[DFT (LDA)] PbF2 [P41212]: unit-cell volume (Z = 4) = 195.2 Å³
[DFT-PBEsol] orthorhombic Hf2NbAl [Cmcm]: unit-cell volume (16 atoms) = 300.7 Å³, volume per atom = 18.79 Å³
[r²SCAN+U] trigonal CeMn2O6 [P-31m]: cell volume (Z = 1) = 102.8 Å³
[DFT-r2SCAN] powellite (CaMoO4): cell volume (Z = 4) = 312.4 Å³
[DFT-r2SCAN] orthorhombic Ca2SiO4 [Fddd]: unit cell volume = 733.6 Å³, number of formula units Z = 8
[DFT (LDA)] monoclinic SiCO4 [P21]: unit cell volume = 119.2 Å³, number of atoms in the cell = 12
[r²SCAN+rVV10] rhombohedral HgSb2F12 [R-3]: volume of the unit cell (hexagonal axes) = 627.3 Å³, number of atoms in the cell = 45, volume per atom = 13.94 Å³
[EAM (force field)] Ag [Im-3m]: unit cell volume (2 atoms) = 34.39 Å³, volume per atom = 17.19 Å³
[vdW-DF3-opt2] Li2(NH3)2Te [P-3m1]: unit cell volume (11 atoms) = 158.1 Å³
[r²SCANh] rhombohedral Mg3ZnSi3As6Se [R3]: unit cell volume (hexagonal axes) = 972.3 Å³, number of formula units Z = 3
[DFT-r2SCAN] monoclinic Mn(IO3)2 [P21]: unit-cell volume = 277.7 Å³, number of atoms in the cell = 18
[PET-OMat-S+D3(BJ) (machine-learned potential)] rhombohedral Ca4N2ClI [R-3m]: unit-cell volume (hexagonal axes) = 488.7 Å³, number of atoms in the cell = 24
[DFT-r2SCAN] half-Heusler LiMgP [F-43m]: volume of the conventional unit cell (Z = 4) = 214.2 Å³, volume per atom = 17.85 Å³
[DFT-HSE06] tetragonal Nb3In [P4/mmm]: cell volume (4 atoms) = 74.76 Å³, volume per atom = 18.69 Å³
[r²SCAN+D3(BJ)] C10H6Br2AgI4N2 [P-1]: conventional cell volume (Z = 1) = 456.8 Å³
[DFT-r2SCAN] rhombohedral Mo2O3 [R-3c]: volume of the conventional unit cell (hexagonal axes, Z = 6) = 313.5 Å³
[PET-OMat-S (machine-learned potential)] ZnAl2SeS3 [Cm]: volume of the unit cell (14 atoms) = 306.4 Å³
[SevenNet-0 (machine-learned potential)] orthorhombic VW3Ge4Si4 [Imm2]: cell volume (Z = 2) = 343.7 Å³
[PET-OMAD-S (machine-learned potential)] RhGa2 [I4/mcm]: volume of the unit cell (Z = 4) = 186.5 Å³, volume per atom = 15.54 Å³
[DFT-PBEsol] monoclinic In2AlPSb2 [Cm]: volume of the conventional unit cell (Z = 2) = 349.9 Å³, volume per atom = 29.16 Å³
[Stillinger-Weber (force field)] trigonal CdZn3S4 [P3m1]: cell volume V = 335.4 Å³, number of formula units Z = 2, volume per atom = 20.96 Å³
[DFT-PBEsol] tetragonal In3GaAs3P [P4/mmm]: volume of the conventional unit cell = 169.1 Å³, number of formula units Z = 1
[MACE-MPA-0 (machine-learned potential)] CuFe [P-6m2]: unit-cell volume (Z = 1) = 23.85 Å³
[optPBE-vdW] TeOBr4 [I4/m]: unit cell volume (Z = 2) = 340.4 Å³